{"formula": "cubic CsF(110) covered by tetragonal AgInSe₂(110)", "xc": "r2SCAN+rVV10", "work of separation [J/m²]": 0.618, "shortest distance across [Å]": 2.08, "interface dipole [eV]": 2.20}
{"formula": "Sc₂TaCo₃", "sg": "Cmmm", "xc": "DFT-r2SCAN", "field gradient Vzz (Sc) [×10²¹ V/m²]": 0.86, "field gradient's asymmetry (Sc)": 0.60, "quadrupole coupling size (Sc) [MHz]": 4.60, "highest NQR line (Sc) [MHz]": 0.949, "field gradient Vzz (Ta) [×10²¹ V/m²]": -8.25, "field gradient's asymmetry (Ta)": 0.94}
{"formula": "Na₃Sn₂Cl₇", "sg": "Cmc2₁", "xc": "r2SCAN+rVV10", "volume [Å³ per atom]": 25.7}
{"formula": "Ba₃AuIn", "sg": "Fmmm", "xc": "DFT-r2SCAN", "states at Fermi level with spin-orbit coupling [per eV per atom]": 0.79}